Computed values

Within r2SCAN, I-AuBr (space group I41/amd) (temperature: 300, carriers: electrons, doping: 19) is found to have a mobility of electrons at 300 K by AMSET along the second-best axis of 464 cm²/(V s), a share of polar phonons in the pure crystal's scattering of electrons at 300 K of 90 %, a mobility with 10¹⁹ electrons per cm³ at 300 K by AMSET of 222 cm²/(V s), a conductivity with 10¹⁹ electrons per cm³ at 300 K by AMSET of 355 S/cm, an electrons' deformation potential of 1.9 eV and an electronic permittivity, as AMSET was given it of 5.1. BaCdTe2 (space group No. 140) (temperature: 300, carriers: electrons, doping: 19) was studied in r2SCAN, where its mobility of electrons at 300 K by AMSET along the second-best axis equals 25 cm²/(V s), its conductivity with 10¹⁹ electrons per cm³ at 300 K by AMSET equals 167 S/cm and its electrons' deformation potential equals 1.6 eV.